DFT results

Crystal; Symmetry; Theory; Remark; Formation energy referenced to the I4/m phases of Ag5F4Br and Na5F4Br [meV atom⁻¹]
Ag3Na2F4Br; Cm; DFT (LDA); doubtful: the cell and its end members may not have kept one structure; -6.311